With r2SCAN with HSE06 band edges, we obtain for F on O's site in LaNbO4 (I41/a) (in the growth that favours it most) a charge-state +1 formation energy (E<sub>F</sub> at the VB maximum) of -2.97 eV and a charge-state 0 formation energy (E<sub>F</sub> at the VB maximum) of 1.31 eV.

With SevenNet-0 (machine-learned potential), we obtain for Hf2Zr6ON (Fm-3m) a volume of 18.8 Å³/atom.

Calculations on neutral N in an interstitial position in Ta<sub>2</sub>Ge (I4/mcm) (Ta-rich case, periodic cell with 24 atoms) with vdW-DF-C09 (remark: doubtful: it includes the strain energy of another functional's geometry) yield a formation energy E<sub>f</sub> of -1.31 eV.

Calculations on substitutional Hf on the Si site neighboring substitutional F on the O site in low quartz (SiO<sub>2</sub>) with PBE0 yield a transition level (+/−) above E<sub>v</sub> of 5.57 eV.